Simulation summary

Ba2 Ga2 Sr1 Zn2 (R-3m) by r2SCAN+rVV10 → Ba-5d N(EF) per eV per Ba atom 0.59, Sr-4d N(EF) per eV per Sr atom 0.43, Zn-3d N(EF) per eV per Zn atom 0.012, Ga-4s N(EF) per eV per Ga atom 0.015, Ga-4p N(EF) per eV per Ga atom 0.74
Sc12CuIn3 (P4/mmm) by r²SCAN → volume magnetization μ0M 0.19 T, spin polarisation at the Fermi level 69 %
Al1 Cd2 (Cmmm) by PET-OMAD-S (machine-learned potential) → wavenumber of the lowest-lying optical phonon at the Brillouin zone centre (negative if imaginary) 48.14 cm⁻¹
ZnZr(SO4)3 (R3c) by r²SCAN → E above hull 0.0 meV per atom, cohesive energy 4.83 eV/atom, crystallographic density Dx 2.97 g/cm3
Rb2NbCl5F (I4mm) by r2SCAN+rVV10 → enthalpy of formation -2.23 eV/atom
Br2 Cl1 Li6 N1 (I4/m) by r²SCAN → electron effective mass in the ab plane 0.40 m_e, electron mass parallel to the c-axis 0.38 m_e
Ba2 Bi4 Cd1 Li3 (P-4m2) by r2SCAN+rVV10 → EFG Vzz (Ba) 2.56 ×10²¹ V/m², quadrupole asymmetry parameter for barium 0.93, absolute value of the nuclear quadrupole coupling constant of barium 14.6 MHz, highest-frequency Ba NQR line 8.29 MHz, EFG Vzz (Cd) 0.29 ×10²¹ V/m², quadrupole asymmetry parameter for cadmium 0.00
Ag1 In1 Mo1 O5 (C2/c) by r2SCAN shifted to the HSE06 gap → threshold energy for direct absorption of 1 per micrometer 3.44 eV, calculated absorption threshold measured from the band-gap energy 0.39 eV, threshold energy for direct absorption of 10 per micrometer 3.90 eV, direct contribution to the absorption coefficient at 589 nm 0.00 per μm, ideal solar cell efficiency for a 0.5 μm thick absorber with direct absorption only 1.7 %
Ru2 Sn3 Sr1 (Cmcm) by r²SCAN → ωp 3.55 eV, rms electron group velocity at EF 4.37 ×10⁵ m/s, electrical resistivity times electron MFP 18.6 ×10⁻¹⁶ Ω m², ωp,min 3.19 eV, largest intraband plasma frequency 3.99 eV, resistivity × MFP along the best axis 15.2 ×10⁻¹⁶ Ω m²
Sr9Sn3N2 (P-3m1) by r²SCAN (remark: metallic, and in good metals electrons carry most of the heat) → B/G 1.43, longitudinal speed of sound 3.87 km s⁻¹, transverse speed of sound 2.33 km s⁻¹, Debye velocity 2.57 km s⁻¹, Debye characteristic temperature 243 K, minimum lattice thermal conductivity κ_min 0.48 W/(m·K)
Ge2 Sc1 Ti2 Y1 (P4mm) by r²SCAN → germanium 4s occupation number per atom 1.4, germanium 4s band centre (filled states only, Fermi level at zero) -8.69 eV, germanium 4p occupation number per atom 3.4, germanium 4p band centre (filled states only, Fermi level at zero) -2.48 eV
Al1 F6 Li1 Mn1 (P321) by r2SCAN+U → G-modulus 35 GPa, elastic modulus (E) 92 GPa
Cl6 Cs1 Np1 Pu1 (P-31c) by r2SCAN+U → volume magnetization μ0M 0.33 T
Al4 Ir1 Pd2 (Cmmm) by HSE → mean density of states in a window of roughly ±0.2 eV centred on EF 0.254 states/eV per atom
Fe1 Pd1 Pt1 (C2/c) by r²SCAN → volume magnetization μ0M 1.05 T, spin polarisation at the Fermi level -46 %
Cu1 Ga1 Hf1 (Immm) by PET-OMAD-S (machine-learned potential) → wavenumber of the lowest-lying optical phonon at the Brillouin zone centre (negative if imaginary) -48.44 cm⁻¹
In1 O4 Pu1 (Cmmm) by r2SCAN shifted to the HSE06 gap → calculated absorption threshold measured from the band-gap energy 0.23 eV, threshold energy for direct absorption of 10 per micrometer 3.20 eV, direct contribution to the absorption coefficient at 589 nm 0.00 per μm, ideal solar cell efficiency for a 0.5 μm thick absorber with direct absorption only 9.9 %
Co1 Fe7 (R-3m) by GGA-PBEsol → electron-phonon coupling strength in the minority spin channel 0.25, minority-spin transport electron-phonon coupling constant 0.26
ordered FrI0.8Cl0.2 (Immm) by r2SCAN+rVV10 → EFG Vzz (Cl) 0.93 ×10²¹ V/m², quadrupole asymmetry parameter for chlorine 0.93, absolute value of the nuclear quadrupole coupling constant of chlorine 1.84 MHz, highest-frequency Cl NQR line 1.04 MHz
Co3 In8 Ir1 (P422) by GGA-PBEsol → V/N 18.6 Å³/atom
Mo1 O7 Pt2 (C2) by r²SCAN → V/N 11.0 Å³/atom
orthorhombic CaAg(001) on a fluorite CaF2(111) substrate by r2SCAN+rVV10 (remark: this method failed a lab check: work of separation) → work of separation W_sep 0.510 J m⁻²
Ba1 Cu1 Mg1 (P4/nmm) by r²SCAN (remark: doubtful) → phonon resistivity ρph parallel to c at room temperature 51.13 μΩ cm
Ga4 S1 Se1 Te2 (Pm), +1% uniaxial strain along [010] by HSE06+D3 → V/N 27.4 Å³/atom